First-principles data

When trigonal TiTlLiF₆ [No. 149] is calculated with GGA-PBEsol, the C13 is 19.06 GPa, the C33 is 40.54 GPa, the C44 is 12.14 GPa, the ν_VRH is 0.318, the aggregate compressional wave velocity V_P is 3.206 km/s and the aggregate shear-wave velocity V_S is 1.657 km/s.
When tetragonal AgBS₂ [No. 122] is calculated with GGA-PBEsol, the C13 is 88.36 GPa, the C33 is 116.0 GPa, the C44 is 14.99 GPa, the ν_VRH is 0.394, the aggregate compressional wave velocity V_P is 5.329 km/s and the aggregate shear-wave velocity V_S is 2.227 km/s.